B20 cobalt monosilicide, uniaxial [110] strain of -2.4% / GFN1-xTB (tight binding) / min. optical phonon freq. at Γ (imag. as negative) 163.6 cm⁻¹
4H-SiC (P63mc), Ta on Si's site, site 2a at 0 0 0 / HSE06 (remark: further charges may be stable) / E$_{ZPL}$ (hole capture, initial charge 0) 2.51 eV / Franck–Condon shift for hole capture at charge 0 0.39 eV / average vibrational quantum for hole capture by a center of charge 0 83 meV / lower bound on the electron–phonon coupling strength (Huang–Rhys S) for hole capture at defect charge 0 4.7 / crossing-point barrier for nonradiative multiphonon hole capture by the center in charge state 0 2.83 eV / luminescence peak if a centre of charge 0 captures a hole radiatively 2.11 eV
CaAgZn2 (Cmcm) / r²SCAN / density of states at the Fermi level 0.51 per eV per atom
GaBiTeO$_{6}$ (P312, #149), fluorine dopant on an oxygen site (FO), Δμ at the growth limit of lowest defect ΔH$_{f}$ / r2SCAN with HSE06 band edges / formation energy ΔE$_{f}$ with the Fermi level at the center of the bandgap 0.87 eV